| compound | space group | case | functional | remark | result |
|---|---|---|---|---|---|
| Cd1 Cs4 Sn2 Zn1 | C2/m | - | r²SCAN | - | hole eff. mass (directional harmonic avg.) 0.817 mₑ |
| CuAgSc2S3Te | Cm | on the lattice of CuAgAl2S3Te | r²SCAN | - | hole eff. mass (directional harmonic avg.) 0.924 mₑ |
| ordered AlI0.5Br0.5 | C2/m | - | r2SCAN+D3(BJ) | - | hole eff. mass (directional harmonic avg.) 0.301 mₑ; G_Hill 7.72 GPa; Hill Young's modulus EH 19.63 GPa; VRH Poisson's ratio 0.271 |
| PbH3Cl | Cmc21 | - | r2SCAN+D3(BJ) | - | hole eff. mass (directional harmonic avg.) 1.500 mₑ |
| O2 Si1 | P6_322 | - | mBJ | doubtful | hole eff. mass (directional harmonic avg.) 2.140 mₑ |
| ordered AuBr0.5I0.5 | P-42_1m | - | r2SCAN-L | - | hole eff. mass (directional harmonic avg.) 0.635 mₑ |
| Ge1 Hf1 O8 Sn2 | Cmm2 | - | GGA-PBEsol | - | hole eff. mass (directional harmonic avg.) 1.603 mₑ; G_Hill 100.3 GPa; Hill Young's modulus EH 259.1 GPa; VRH Poisson's ratio 0.291; polycrystalline P-wave velocity 6.794 km/s |
| Br1 Ca2 H2 I1 | P4mm | - | GGA-PBEsol | - | hole eff. mass (directional harmonic avg.) 0.637 mₑ; G_Hill 15.61 GPa; Hill Young's modulus EH 37.28 GPa; C11 80.67 GPa; C12 11.04 GPa |
| Br2 Fr1 Na2 O1 Rb1 | I4mm | - | GGA-PBEsol | doubtful | hole eff. mass (directional harmonic avg.) 1.692 mₑ |
| Lu2Ti2O7 | C2/m | - | GGA-PBEsol | - | hole eff. mass (directional harmonic avg.) 1.288 mₑ; G_Hill 42.79 GPa; Hill Young's modulus EH 116.1 GPa; VRH Poisson's ratio 0.357; polycrystalline P-wave velocity 5.664 km/s; aggregate shear-wave velocity VS 2.672 km/s |
| Br1 F1 Ge1 | C2/m | - | optB88-vdW | - | hole eff. mass (directional harmonic avg.) 0.939 mₑ |
| C2H4N2Te2 | P2_1/c | at the lattice parameters of C2H4N2Se2 | rVV10 | doubtful | hole eff. mass (directional harmonic avg.) 0.828 mₑ |
| As2 B7 Sb5 | R3m | - | GGA-PBEsol | - | hole eff. mass (directional harmonic avg.) 0.227 mₑ; G_Hill 93.52 GPa; Hill Young's modulus EH 219.7 GPa; C11 244.9 GPa; C12 50.52 GPa |
| As1 K4 Na2 Sb1 | P-6m2 | - | DFT-LDA | - | hole eff. mass (directional harmonic avg.) 0.601 mₑ |
| Al2 Ga1 In1 Sb4 | R3m | - | r²SCAN | - | hole eff. mass (directional harmonic avg.) 0.112 mₑ |
| C4H4Br2 | P-1 | - | r2SCAN+D3(BJ) | doubtful | hole eff. mass (directional harmonic avg.) 3.394 mₑ |
| Hg1 Mg3 Se1 Te3 | Pm | - | r²SCAN | - | hole eff. mass (directional harmonic avg.) 0.306 mₑ; ω_max(Γ) of the simulation cell 292.1 cm^-1; E_mix (ref. HgMg3Te4 and HgMg3Se4, both Amm2) 15.74 meV/atom |
| O8 Sc1 Si2 Ta1 | I-4 | - | r²SCAN | - | hole eff. mass (directional harmonic avg.) 1.522 mₑ |
| Al4 As1 Bi1 Sb2 | R3m | - | r²SCAN | - | hole eff. mass (directional harmonic avg.) 0.156 mₑ |
| La1 Na2 Te4 Y1 | P2/m | - | GGA-PBEsol | - | hole eff. mass (directional harmonic avg.) 0.396 mₑ; G_Hill 17.56 GPa; Hill Young's modulus EH 44.20 GPa; VRH Poisson's ratio 0.259; polycrystalline P-wave velocity 3.260 km/s |
| ordered In0.25Al0.75Te | P6_3mc | - | r2SCAN+D3(BJ) | - | hole eff. mass (directional harmonic avg.) 0.356 mₑ |
| Be1 Cd4 S1 Se4 | Imm2 | - | r²SCAN | - | hole eff. mass (directional harmonic avg.) 0.302 mₑ |
| CaGa2Bi2O7 | R32 | - | GGA-PBEsol | - | hole eff. mass (directional harmonic avg.) 2.826 mₑ |
| Ge1 Mg4 O8 Sn1 | F-43m | - | GGA-PBEsol | doubtful | hole eff. mass (directional harmonic avg.) 0.825 mₑ |
| C3H5N3O8 | Cmc2_1 | (001) biaxial strain, ε = -1.5% | rVV10 | doubtful | hole eff. mass (directional harmonic avg.) 6.388 mₑ |
| GaAl3As2P2 | Pm | - | vdW-DF2 | doubtful | hole eff. mass (directional harmonic avg.) 0.294 mₑ |
| C10O10Re2 | C2/c | - | r2SCAN+rVV10 | doubtful | hole eff. mass (directional harmonic avg.) 4.002 mₑ |
| O2 Sr1 Zn1 | R-3m | - | DFT-LDA | - | hole eff. mass (directional harmonic avg.) 1.248 mₑ; G_Hill 12.67 GPa; Hill Young's modulus EH 36.01 GPa; C11 94.49 GPa; C12 44.78 GPa |
| H6 Ir1 Pb1 Rb1 | P3m1 | - | rMGGAC | - | hole eff. mass (directional harmonic avg.) 2.163 mₑ |
| Ca1 S3 Sn2 | P-3m1 | - | GGA-PBEsol | - | hole eff. mass (directional harmonic avg.) 0.178 mₑ; G_Hill 33.62 GPa; Hill Young's modulus EH 85.31 GPa; C11 101.6 GPa; C12 33.13 GPa |
| Ca1 Mg1 Mo2 N6 | P1 | (010) biaxial strain, ε = +2% | vdW-DF | - | hole eff. mass (directional harmonic avg.) 0.949 mₑ |
| YSc2Ga3N6 | P-3m1 | - | r²SCAN | - | hole eff. mass (directional harmonic avg.) 0.555 mₑ |